Calculated properties

When Mg2Br3I (P3m1) is calculated with r2SCAN+rVV10, the cell volume (6 atoms) is 170.1 Å³ and the volume per atom is 28.35 Å³.
When Cu3SnO5 (#19) is calculated with r2SCAN+U, the volume of the unit cell (Z = 4) is 395.6 Å³.
We ran WC on YGaCO (#186) and found that its unit cell volume (8 atoms) is 108.1 Å³.
When In2GaAlAs3P (#8) is calculated with DFT (r2SCAN), the unit-cell volume is 397.2 Å³ and the number of atoms in the cell is 16.
We ran optB88-vdW on ScZn2Te3Cl (P-6m2) and found that its unit cell volume (Z = 1) is 175.2 Å³ and its volume per atom is 25.03 Å³.
When InGa3Sb4 (#215) is calculated with SevenNet-l3i5 (machine-learned potential), the volume of the unit cell is 250.5 Å³ and the number of formula units Z is 1.
We ran GFN1-xTB (tight binding) on InGaP2 (#156) and found that its unit-cell volume (8 atoms) is 193.1 Å³.
We ran DFT-PBEsol on NbW2 (P21/m) and found that its conventional cell volume (6 atoms) is 97.24 Å³.
We ran DFT (r2SCAN) on Mo6FeNi3N2 (P21) and found that its volume of the conventional unit cell (Z = 2) is 292.6 Å³ and its volume per atom is 12.19 Å³.
We ran DFT (r2SCAN) on ZnHgSn2P3Sb (#1) and found that its volume of the conventional unit cell is 208.2 Å³ and its number of atoms in the cell is 8.
When Y3CuZnAg (#139) is calculated with PET-OMAD-S (machine-learned potential), the unit-cell volume is 519.5 Å³ and the number of atoms in the cell is 24.
When Mn2Cd2SSe3 (#160) is calculated with DFT (r2SCAN) (remark: not the ground state), the cell volume V (hexagonal axes) is 502.9 Å³ and the number of formula units Z is 3.
We ran MACE-MPA-0 (machine-learned potential) on Mn5B3 (I4/mcm) and found that its unit cell volume is 278.2 Å³, its number of formula units Z is 4 and its volume per atom is 8.693 Å³.
We ran DFT-PBEsol on Mg2Cd2ZnS3Se2 (#8) and found that its unit cell volume is 478.6 Å³, its number of formula units Z is 2 and its volume per atom is 23.93 Å³.
When TiMo2B2 (#127) is calculated with DFT (r2SCAN), the unit cell volume (Z = 2) is 112.4 Å³ and the volume per atom is 11.24 Å³.
We ran DFT-PBEsol on Y4As2O3 (#187) and found that its unit-cell volume is 166.2 Å³, its number of formula units Z is 1 and its volume per atom is 18.47 Å³.
When Rb3SbSe4 (#217) is calculated with r2SCAN+rVV10, the conventional cell volume (16 atoms) is 555.5 Å³ and the volume per atom is 34.72 Å³.
We ran PET-OMat-S (machine-learned potential) on CdZnF4 (Cmmm) and found that its conventional cell volume is 169.3 Å³ and its number of formula units Z is 2.
We ran PET-MAD-S 1.6 (machine-learned potential) on Ag5Ti2F13 (#12) and found that its unit cell volume is 538.2 Å³ and its number of formula units Z is 2.
We ran r2SCAN+rVV10 on Cs2PbCdBr3Cl3 (#146) and found that its volume of the conventional unit cell (hexagonal axes) is 1019 Å³, its number of formula units Z is 3 and its volume per atom is 33.96 Å³.
We ran DFT (r2SCAN) on Ti5Pd4In (#47) and found that its cell volume is 161.7 Å³, its number of atoms in the cell is 10 and its volume per atom is 16.17 Å³.
We ran r2SCAN+D4 on rock salt thorium(IV) carbide and found that its unit cell volume (8 atoms) is 153.1 Å³ and its volume per atom is 19.14 Å³.
We ran hybrid DFT (HSE06) on InAlP2 (P-4m2) and found that its volume of the conventional unit cell is 183.6 Å³ and its number of formula units Z is 2.
When germanium(IV) selenide (GeSe2) (#122) is calculated with hybrid DFT (HSE06), the unit cell volume is 344.0 Å³ and the number of atoms in the cell is 12.